Calculated properties

With DFT (PBEsol), we obtain for Au5AgCo (R3m) (treated as non-magnetic) a D(E) averaged from about 0.4 eV below to about 0.4 eV above E_F of 0.869 states/eV per atom and a total energy with respect to the ferromagnetically initialised solution of 350.7 meV per Co atom.